Crystal, Symmetry, Functional, Result
C12H10MnN2O6, C2/c, r²SCAN+rVV10, calculated direct band gap 1.45 eV
Au2InAsSe4, P1, hybrid DFT (HSE06), calculated direct band gap 1.52 eV; calculated Eg (with SOC) 1.24 eV; calculated smallest direct gap including spin–orbit coupling (SOC) 1.48 eV